Simulation summary

* CaLa4Mg5 (space group P4/mmm): r²SCAN total magnetic moment per formula unit 0.13 μB
* Hf3N2Pb2 (space group P63/mmc): r²SCAN total magnetic moment per formula unit 0.00 μB
* Co2NiPd (space group P3m1): r²SCAN (remark: another spin order may be lower) total magnetic moment per formula unit 4.66 μB
* AgAlSnTe4 (space group I-4): r²SCAN total magnetic moment per formula unit 0.00 μB
* LiBO2 (space group Pnma): r²SCAN total magnetic moment per formula unit 0.00 μB
* FePt2Ti (space group P4/mmm): r²SCAN total magnetic moment per formula unit 1.97 μB
* As2Rh2Y3 (space group R-3m): PBE total magnetic moment per formula unit 0.70 μB
* HfOS (space group P213): r²SCAN+rVV10 total magnetic moment per formula unit 0.00 μB
* CdCoMnO4 (space group Pmmn): r²SCAN (remark: another spin order may be lower) total magnetic moment per formula unit 6.03 μB
* H8MnPu (space group P-4n2): r²SCAN total magnetic moment per formula unit 5.0 μB
* BaLa2Te4 (space group Fd-3m): HSE06 total magnetic moment per formula unit 0.00 μB
* Ce2USe3S3 (space group P-62m): r²SCAN total magnetic moment per formula unit 2.08 μB
* Na2O5Rb4Zn2 (space group C2/m): r²SCAN+rVV10 total magnetic moment per formula unit 0.00 μB
* Ga2IrLiMg3Pt (space group P3m1): r²SCAN+rVV10 total magnetic moment per formula unit 0.00 μB
* Fe3PbSb2 (space group P-6m2): BEEF-vdW (remark: another spin order may be lower) total magnetic moment per formula unit 7.52 μB
* Al6Ca4Mg49 (space group P321): r²SCAN total magnetic moment per formula unit 0.00 μB